Calculated properties

At the PBEsol level, ScSb$_{2}$ in P4/nmm, tetragonal shows a unit cell volume of 144.3 Å³, a number of atoms in the cell of 6 and a volume per atom of 24.04 Å³. According to MACE-MPA-0 (machine-learned potential), NiY$_{6}$SiGe in P-6, hexagonal has a conventional cell volume of 222.8 Å³ and a number of atoms in the cell of 9. At the SevenNet-0 (machine-learned potential) level, NbTaCr$_{2}$C$_{4}$ in R-3m, rhombohedral shows a cell volume (hexagonal axes) of 241.3 Å³ and a number of atoms in the cell of 24. At the r²SCAN level, ZnAgPt$_{6}$ in P4/mmm, tetragonal shows a volume of the unit cell of 121.6 Å³, a number of atoms in the cell of 8 and a volume per atom of 15.20 Å³. According to r²SCAN, CrNi14Ir in Amm2 has a unit cell volume of 351.4 Å³ and a number of formula units Z of 2. At the r²SCAN level, GaSc$_{4}$Ge$_{3}$O$_{4}$ in P-4m2, tetragonal shows a volume of the conventional unit cell (12 atoms) of 188.2 Å³ and a volume per atom of 15.68 Å³. According to rigid-ion Morse (force field), SnGe$_{3}$O$_{8}$ in Immm, orthorhombic has a volume of the conventional unit cell of 240.9 Å³ and a number of atoms in the cell of 24. According to PBEsol, hafnium nitride in P6$_{3}$/mmc, hexagonal has a cell volume V (Z = 2) of 45.67 Å³. According to r2SCAN+rVV10, GeSSe in P3m1 has a cell volume V of 64.20 Å³ and a number of formula units Z of 1. According to MS2, AlAu in P2$_{1}$3, cubic has a unit cell volume of 129.9 Å³ and a number of atoms in the cell of 8. At the r²SCAN level, Ba2Cu(BO3)2 in C2/m, monoclinic shows a cell volume of 300.3 Å³ and a number of formula units Z of 2. At the r²SCAN level, AlFePt$_{2}$ in P4/mmm, tetragonal shows a unit-cell volume of 56.32 Å³ and a number of formula units Z of 1. According to r²SCAN, VAlLa$_{3}$S$_{7}$ in P6$_{3}$, hexagonal has a volume of the unit cell of 551.0 Å³ and a number of atoms in the cell of 24. According to r²SCAN, EuAu in Cmcm has a volume of the conventional unit cell of 217.8 Å³ and a number of atoms in the cell of 8. At the HSE06 level, orthorhombic cadmium stannate shows a unit cell volume of 177.3 Å³ and a number of atoms in the cell of 14. According to PET-OMAD-S (machine-learned potential), LaAu in Cmcm (remark: doubtful: it relaxed to a cell whose proportions differ from the given one's by over 8%) has a conventional cell volume of 212.9 Å³, a number of atoms in the cell of 8 and a volume per atom of 26.61 Å³. According to r2SCAN+rVV10, SnNbTi$_{2}$ in P4$_{2}$/mmc, tetragonal has a unit cell volume (Z = 2) of 145.1 Å³. At the r²SCAN level, Fe$_{4}$Zn$_{3}$S$_{9}$ in P1, triclinic shows a unit cell volume (48 atoms) of 1009 Å³. According to PBEsol, Ni$_{4}$SiGe in Pmn2$_{1}$, orthorhombic has a unit-cell volume (12 atoms) of 132.6 Å³. At the r²SCAN level, PdTl$_{2}$BrF$_{3}$ in Amm2, orthorhombic shows a conventional cell volume (14 atoms) of 309.0 Å³. At the TM level, Li4HgN2 in R-3m shows a unit cell volume (hexagonal axes) of 227.6 Å³ and a number of atoms in the cell of 21. According to r²SCAN, In$_{3}$AlZn$_{2}$Zr$_{6}$ in I4mm, tetragonal has a volume of the unit cell of 486.8 Å³ and a number of formula units Z of 2. At the r2SCAN+rVV10 level, CdI2-type SiS2 in P-3m1 shows a unit-cell volume of 54.96 Å³ and a number of formula units Z of 1. At the r²SCAN level, Y2Ni2Cu3 in C2/m shows a unit cell volume (Z = 2) of 225.1 Å³. According to PET-OMAD-S (machine-learned potential), IrRh$_{2}$V in P4/mmm, tetragonal has a unit cell volume of 53.42 Å³ and a number of atoms in the cell of 4. At the HSE06 level, Sn3GeRuP4 in P1 shows a unit cell volume (Z = 1) of 186.9 Å³ and a volume per atom of 20.76 Å³. According to PW91, fluorite magnesium fluoride in Fm-3m, cubic has a conventional cell volume of 123.2 Å³ and a number of formula units Z of 4. According to r²SCAN, Fe$_{2}$V$_{3}$TaB$_{4}$ in Amm2, orthorhombic has a cell volume V (20 atoms) of 197.8 Å³. At the PBEsol level, TiW2AlC2 in P63/mmc shows a unit-cell volume of 143.2 Å³ and a number of formula units Z of 2. At the AM05 level, ilmenite-type manganese titanate shows a conventional cell volume (hexagonal axes, Z = 6) of 315.0 Å³. At the r²SCAN level, magnesium oxide in P4$_{2}$/mnm, tetragonal shows a volume of the unit cell (8 atoms) of 98.72 Å³ and a volume per atom of 12.34 Å³. According to r²SCAN, Ca6ZrO8 in Cmc21 has a unit cell volume (Z = 4) of 829.2 Å³.